First-principles data

Mg4Se3O (space group Pm-3m) / r²SCAN (remark: doubtful: the cell and its end members may not have kept one structure) / mixing energy relative to MgO and MgSe in the Fm-3m structure 369.2 meV/atom